First-principles data

VTa7C8 (P-1), neutral vacant C site (site 1 of 4), simulation box of 32 atoms by HSE06 → density of states within about 0.4 eV of the Fermi energy 0.293 states/eV per atom